Computed values

ordered Cs0.4Li0.6I [C2/m, #12] / r²SCAN+rVV10 / vibrational contribution to the entropy at 50 K: 26.4 J/(mol K) / vibrational contribution to the entropy at 100 K: 50.6 J/(mol K) / vibrational contribution to the entropy at 200 K: 80.2 J/(mol K) / vibrational contribution to the entropy at 298 K: 99.0 J/(mol K) / vibrational contribution to the entropy at 600 K: 133.2 J/(mol K) / vibrational contribution to the entropy at 1000 K: 158.6 J/(mol K)
Li3Tb5Te8 [R-3m, #166] / r²SCAN+rVV10, harmonic, at constant volume / harmonic phonon specific heat Cph at 298 K using the r2SCAN functional: 387 J/(mol K)
Fe2CoP [I-4, #82] / r²SCAN / ΔE_hull: 70 meV/atom / atomization energy per atom: 4.63 eV per atom / DOS(EF): 0.62 per eV per atom / unenhanced Sommerfeld coefficient γ: 5.88 mJ/(mol K²) / mass density: 7.49 g cm⁻³
NiPt6Al2 [Fmmm] / r²SCAN / ΔE_hull: 5 meV/atom / atomization energy per atom: 5.76 eV per atom / DOS(EF): 0.55 per eV per atom / unenhanced Sommerfeld coefficient γ: 11.70 mJ/(mol K²) / mass density: 16.62 g cm⁻³ / spin-orbit-corrected formation energy per atom: -0.632 eV per atom
MnIrZn2 [Fm-3m, #225] / r²SCAN / ΔE_hull: 0.0 meV/atom / atomization energy per atom: 3.64 eV per atom / DOS(EF): 0.25 per eV per atom / unenhanced Sommerfeld coefficient γ: 2.40 mJ/(mol K²) / mass density: 11.45 g cm⁻³ / spin-orbit-corrected formation energy per atom: -0.308 eV per atom
Mn3Al [Pmmm, #47] / r²SCAN / ΔE_hull: 43 meV/atom / atomization energy per atom: 3.46 eV per atom / DOS(EF): 0.46 per eV per atom / unenhanced Sommerfeld coefficient γ: 4.36 mJ/(mol K²) / mass density: 5.73 g cm⁻³
LiMnO(AsO4) [P-1, #2] / r²SCAN+U / constant-volume heat capacity (Cv, 50 K): 12.0 J/(mol K) / constant-volume heat capacity (Cv, 100 K): 47.2 J/(mol K) / constant-volume heat capacity (Cv, 200 K): 107.2 J/(mol K) / constant-volume heat capacity (Cv, 298 K): 140.8 J/(mol K) / constant-volume heat capacity (Cv, 600 K): 180.0 J/(mol K) / constant-volume heat capacity (Cv, 1000 K): 192.0 J/(mol K)
ZrTi3C2Sb2 [P3m1] / r²SCAN / ΔE_hull: 59 meV/atom / atomization energy per atom: 5.79 eV per atom / DOS(EF): 0.64 per eV per atom / unenhanced Sommerfeld coefficient γ: 12.00 mJ/(mol K²) / mass density: 6.65 g cm⁻³ / spin-orbit-corrected formation energy per atom: -0.785 eV per atom
CaNiAs [P-6m2, #187] / r²SCAN / ΔE_hull: 0.0 meV/atom / atomization energy per atom: 4.11 eV per atom / DOS(EF): 0.56 per eV per atom / unenhanced Sommerfeld coefficient γ: 3.93 mJ/(mol K²) / mass density: 4.98 g cm⁻³
Te53As39Ge8 glass / r²SCAN+rVV10 (remark: a learned potential made the glass) / vibrational entropy at 300 K: 5.48 k_B per atom / phonon zero-point energy: 21.9 meV/atom
La2Pd3Ga5 [Ibam, #72] / r²SCAN / ΔE_hull: 0.0 meV/atom / atomization energy per atom: 4.29 eV per atom / DOS(EF): 0.56 per eV per atom / unenhanced Sommerfeld coefficient γ: 13.2 mJ/(mol K²) / mass density: 8.04 g cm⁻³
TaNiIr [Cmcm, #63] / r²SCAN / ΔE_hull: 40 meV/atom / atomization energy per atom: 7.09 eV per atom / DOS(EF): 0.53 per eV per atom / unenhanced Sommerfeld coefficient γ: 3.78 mJ/(mol K²) / mass density: 16.26 g cm⁻³ / spin-orbit-corrected formation energy per atom: -0.518 eV per atom
BaPd2SnSb [P4/nmm, #129] / r²SCAN / ΔE_hull: 0.0 meV/atom / atomization energy per atom: 4.04 eV per atom / DOS(EF): 0.50 per eV per atom / unenhanced Sommerfeld coefficient γ: 5.85 mJ/(mol K²) / mass density: 8.05 g cm⁻³ / spin-orbit-corrected formation energy per atom: -0.826 eV per atom
Ta5Cu [Cmmm, #65] / PBEsol+DMFT / electronic specific-heat coefficient γ: 9.798 mJ/(mol K²)
Ti3Si [Pmmn] / r²SCAN / ΔE_hull: 56 meV/atom / atomization energy per atom: 5.16 eV per atom / DOS(EF): 0.61 per eV per atom / unenhanced Sommerfeld coefficient γ: 5.72 mJ/(mol K²) / mass density: 4.62 g cm⁻³
Ti2Ge [P-62m] / r²SCAN+rVV10, harmonic / first phonon band gap edge ratio from r2SCAN (upper/lower, 1 when there is no gap): 1.05 / r2SCAN zero-point vibrational energy: 41.4 meV/atom / vibrational entropy S_vib at 298 K (r2SCAN): 77.7 J/(mol K)
YP5O14 [C2/c, #15] / r²SCAN / vibrational contribution to the entropy at 50 K: 22 J/(mol K) / vibrational contribution to the entropy at 100 K: 78 J/(mol K) / vibrational contribution to the entropy at 200 K: 200 J/(mol K) / vibrational contribution to the entropy at 298 K: 308 J/(mol K) / vibrational contribution to the entropy at 600 K: 564 J/(mol K) / vibrational contribution to the entropy at 1000 K: 790 J/(mol K)
YRhGa2 [Cmcm] / r²SCAN / ΔE_hull: 22 meV/atom / atomization energy per atom: 4.66 eV per atom / DOS(EF): 0.64 per eV per atom / unenhanced Sommerfeld coefficient γ: 6.04 mJ/(mol K²) / mass density: 7.61 g cm⁻³
chalcopyrite ZnSiP2 / r²SCAN / constant-volume heat capacity (Cv, 50 K): 14.8 J/(mol K) / constant-volume heat capacity (Cv, 100 K): 37.6 J/(mol K) / constant-volume heat capacity (Cv, 200 K): 69.2 J/(mol K) / constant-volume heat capacity (Cv, 298 K): 83.2 J/(mol K) / constant-volume heat capacity (Cv, 600 K): 95.2 J/(mol K) / constant-volume heat capacity (Cv, 1000 K): 98.0 J/(mol K)
TiCr2TaC2 [P6_3/mmc, #194] / PBEsol+DMFT / electronic specific-heat coefficient γ: 15.930 mJ/(mol K²)
NiPt9Cu2 [P4/mmm, #123] / r²SCAN / ΔE_hull: 8 meV/atom / atomization energy per atom: 5.42 eV per atom / DOS(EF): 0.80 per eV per atom / unenhanced Sommerfeld coefficient γ: 22.7 mJ/(mol K²) / mass density: 18.68 g cm⁻³ / spin-orbit-corrected formation energy per atom: -0.107 eV per atom
rhombohedral LaAlO3 [R-3c, #167] / r²SCAN, harmonic, at constant volume / harmonic phonon specific heat Cph at 298 K using the r2SCAN functional: 93.5 J/(mol K) [expt.: heat capacity = 185.29 J/(mol K) for La2Al2O6 (298 K)]
Sm-type Tm / r²SCAN / ΔE_hull: 6 meV/atom / DOS(EF): 0.69 per eV per atom / unenhanced Sommerfeld coefficient γ: 1.64 mJ/(mol K²) / mass density: 9.26 g cm⁻³ / net moment of the non-4f electrons: 0.00 μB per formula unit [expt.: Tm (P63/mmc): Sommerfeld coefficient = 22.3 mJ/(mol K²) (low-temperature specific heat), density = 9.33 g/cm³ (298 K, X-ray density)]
Er2Mn2O7 [Fd-3m] / r²SCAN+U / constant-volume heat capacity (Cv, 50 K): 29 J/(mol K) / constant-volume heat capacity (Cv, 100 K): 73 J/(mol K) / constant-volume heat capacity (Cv, 200 K): 156 J/(mol K) / constant-volume heat capacity (Cv, 298 K): 204 J/(mol K) / constant-volume heat capacity (Cv, 600 K): 253 J/(mol K) / constant-volume heat capacity (Cv, 1000 K): 266 J/(mol K)